Calculated properties

Task: estimate the PBE result for orthorhombic ordered In0.5Ga0.5As0.5Sb0.5 (space group Pmm2, No. 25).
Answer: cell volume (4 atoms) 119.4 Å³

Task: estimate the MACE-MPA-0 (machine-learned potential) result for tetragonal TaRu2In (space group P4/mmm, No. 123).
Answer: volume of the conventional unit cell 65.64 Å³ and number of atoms in the cell 4

Q: What does rev-vdW-DF2 give for trigonal CaTiCl6 (space group P312, No. 149)?
A: The volume of the unit cell is 215.4 Å³, the number of atoms in the cell is 8 and the volume per atom is 26.93 Å³.

Task: estimate the HSE06 result for HfZr3O8 (space group P422).
Answer: volume of the conventional unit cell 132.2 Å³ and number of formula units Z 1

Q: What does r2SCAN give for hexagonal ordered Si0.5Sn0.5 (space group P-6m2, No. 187)?
A: The unit cell volume is 108.5 Å³ and the number of atoms in the cell is 4.

Task: estimate the r2SCAN+rVV10 result for monoclinic La3Te2O (space group C2/m, No. 12).
Answer: volume of the unit cell (12 atoms) 326.8 Å³

Q: What does r2SCAN give for orthorhombic Ca2Co2O5 (space group Pbam, No. 55)?
A: The cell volume V (Z = 2) is 199.9 Å³ and the volume per atom is 11.10 Å³.

Q: What does PBEsol give for orthorhombic ordered K2LiAl0.5Ga0.5P2 (space group I222, No. 23)?
A: The cell volume is 542.3 Å³ and the number of atoms in the cell is 24.

Task: estimate the HSE06 result for trigonal Al3BP3Sb (space group P3m1, No. 156).
Answer: conventional cell volume 161.2 Å³, number of formula units Z 1 and volume per atom 20.15 Å³

Task: estimate the rSCAN result for zinc blende nickel oxide (space group F-43m, No. 216).
Answer: volume of the unit cell 87.60 Å³ and number of atoms in the cell 8

Q: What does r2SCAN give for hexagonal K2Br (space group P63/mmc, No. 194)?
A: The cell volume (Z = 2) is 295.8 Å³ and the volume per atom is 49.30 Å³.

Q: What does r2SCAN+rVV10 give for Cs2AuN3 (space group P4/mmm)?
A: The unit-cell volume (Z = 1) is 162.1 Å³.

Q: What does PET-OMat-S+D3(BJ) (machine-learned potential) give for rock-salt AgBr (space group Fm-3m)?
A: The conventional cell volume (Z = 4) is 188.0 Å³.

Task: estimate the r2SCAN+D3(BJ) result for Sb4As2TeS3 (space group Cm).
Answer: unit cell volume 520.8 Å³ and number of formula units Z 2

Q: What does r2SCAN+D3(BJ) give for SbB2NAs2 (space group Imm2)?
A: The unit cell volume is 181.0 Å³, the number of formula units Z is 2 and the volume per atom is 15.09 Å³.

Task: estimate the PBEsol result for tetragonal CuIn (space group I4/m, No. 87).
Answer: cell volume (Z = 8) 296.7 Å³

Task: estimate the PBEsol result for MgYNi4 (space group F-43m).
Answer: volume of the unit cell 329.2 Å³ and number of formula units Z 4

Q: What does r2SCAN give for hexagonal RbGd2H2S2 (space group P63/mmc, No. 194)?
A: The unit cell volume is 294.7 Å³ and the number of formula units Z is 2.

Q: What does PBEsol give for trigonal In2AsSb (space group P3m1, No. 156)?
A: The unit cell volume is 124.4 Å³, the number of formula units Z is 1 and the volume per atom is 31.10 Å³.

Q: What does AM05 give for tetragonal BaNiSi (space group P4/nmm, No. 129)?
A: The unit-cell volume is 156.7 Å³, the number of formula units Z is 2 and the volume per atom is 26.12 Å³.

Task: estimate the PET-OMat-S (machine-learned potential) result for cubic MgCd (space group Pm-3m, No. 221).
Answer: volume of the unit cell 43.40 Å³ and number of formula units Z 1

Task: estimate the r2SCAN+rVV10 result for monoclinic BeScSiO4(OH) (space group P21/c, No. 14).
Answer: unit cell volume (Z = 4) 349.6 Å³ and volume per atom 9.710 Å³

Task: estimate the PET-OMAD-S (machine-learned potential) result for orthorhombic Pt5Ag3 (space group Amm2, No. 38).
Answer: unit cell volume (16 atoms) 247.9 Å³ and volume per atom 15.49 Å³

Q: What does PET-OMAD-S (machine-learned potential) give for tetragonal Ge3C (space group P-4m2, No. 115)?
A: The cell volume (4 atoms) is 67.18 Å³.

Task: estimate the r2SCAN result for tetragonal Ca2Pd2Au5In (space group P4/mbm, No. 127).
Answer: cell volume V 396.0 Å³ and number of atoms in the cell 20

Task: estimate the r2SCAN+U result for monoclinic Cs2MnBr4F2 (space group C2/m, No. 12).
Answer: volume of the unit cell (18 atoms) 577.3 Å³

Task: estimate the N12 result for tetragonal Ag2CdSiO4 (space group I-42m, No. 121).
Answer: cell volume 224.0 Å³, number of formula units Z 2 and volume per atom 14.00 Å³

Task: estimate the r2SCAN result for CeCu2Pb2 (space group I4/mmm).
Answer: unit cell volume (Z = 2) 230.0 Å³ and volume per atom 23.00 Å³

Task: estimate the PBEsol result for tetragonal Cs2AlCl5 (space group I4mm, No. 107).
Answer: unit cell volume (Z = 2) 530.6 Å³ and volume per atom 33.16 Å³

Task: estimate the PBEsol result for tetragonal TaRh2 (space group I41/amd, No. 141).
Answer: conventional cell volume 352.5 Å³, number of formula units Z 8 and volume per atom 14.69 Å³

Task: estimate the PBEsol result for HfSiC2 (space group P3m1).
Answer: cell volume (Z = 3) 152.0 Å³

Q: What does r2SCAN give for tetragonal CdZrZn2 (space group P4/mmm, No. 123)?
A: The cell volume V (Z = 1) is 71.60 Å³.